Computed values

compound; symmetry; system; method; remark; result
SrPbMnCl6; P-31c; -; r²SCAN+U+rVV10; -; "electron effective mass mn* (density of states) 1.6 m_e; effective density of states for electrons at room temperature 5e+19 per cm³; E(next same-spin CB) − E(lowest CB) 0.13 eV; hole effective mass mp* 3.2 m_e; density of states effective mass of holes 4.2 m_e; valence-band effective DOS at room temperature 2.1e+20 per cm³"
orthorhombic silicon disulfide; -; Ti_Si defect; r²SCAN+rVV10 with HSE06 band edges; -; "zero-phonon line for hole capture in charge state -1 2.93 eV; relaxation energy for hole capture in charge state -1 0.32 eV; mean energy of the phonons coupled to hole capture by a centre of charge -1 50 meV; lower bound on the electron–phonon coupling strength (Huang–Rhys S) for hole capture at defect charge -1 6.4; classical energy barrier for hole capture by multiphonon emission at charge -1 5.27 eV; PL peak position for radiative hole capture by the -1 charge state 2.61 eV"
glassy Bi27.8Ga9Pb4.1O59.2; -; -; r²SCAN+rVV10; a learned potential made the glass; "cv (harmonic, 500 K) 0.281 kJ/(kg K); cv (harmonic, 600 K) 0.288 kJ/(kg K)"
MoSi2-type Ti2Pd; I4/mmm, tetragonal; -; HSE06; without LO-TO splitting; highest optical phonon frequency at Γ 329 cm⁻¹
tetragonal As1 B2 P1; P-4m2, tetragonal; P_i defect, in the growth that favours it most; r²SCAN with HSE06 band edges; -; formation energy ΔEf with the Fermi level at the center of the bandgap 7.13 eV
Cu3Ag; P21/m; -; r2SCAN; -; "average Cu Bader charge 0.05 e; average Ag Bader charge -0.15 e"
orthorhombic N4 Zr5; Cmmm, orthorhombic; -; r²SCAN with the coupling to phonons; -; r2SCAN Sommerfeld coefficient 25.37 mJ/(mol K²)
Sr2MgSnO5; Cmc21; -; r2SCAN; -; "maximum longitudinal piezoelectric coefficient e33* 1.20 C/m2; maximum longitudinal piezoelectric strain coefficient 22.8 pC/N; maximum shear piezoelectric coefficient d 21.2 pC/N; unsigned hydrostatic piezo coefficient dh 17.2 pC/N; largest longitudinal open-circuit electric field per unit uniaxial stress 173 mV m/N; maximum piezoelectric coupling k² for the thickness mode 16.7 %"
tetragonal Ge2 Ir1; I4/mcm, tetragonal; -; r2SCAN; -; "plasma frequency ωp 5.50 eV; RMS Fermi velocity 7.91 ×10⁵ m/s; λ × ρ0 13.8 ×10⁻¹⁶ Ω m²; minimum plasma frequency 4.79 eV; largest principal plasma frequency 5.82 eV; resistivity–mean free path product along the best axis 12.6 ×10⁻¹⁶ Ω m²"
orthorhombic LaNiC2 (lanthanum nickel carbide); Amm2, orthorhombic; -; r2SCAN; -; "temperature coefficient of resistance (TCR) at room temperature 0.42 % per K; volume resistivity at 77 K 8.3 μΩ-cm; lowest 8 nm nanowire resistivity among the three axes at room temperature 72 μΩ-cm; current-weighted MFP at room temperature 2.4 nm; Drude momentum relaxation time at room temperature 6.2 fs; Wiedemann–Franz electronic thermal conductivity at room temperature 9.2 W m⁻¹ K⁻¹"
Fe5Ni; P4/mmm; -3% uniaxial strain along [001]; r2SCAN; not the ground state; "lattice parameter a 2.504 Å; cell parameter along the c axis 11.18 Å; theoretical density 8.007 g/cm3; average nearest-neighbor distance ⟨dNN⟩ 2.493 Å; minimum first-shell coordination distance d_min of Ni 2.481 Å; maximum first-shell bond length around nickel 2.504 Å"
Cd6S5Se; P-3m1; -; HSE06; -; atomic volume 20.7 Å³ per atom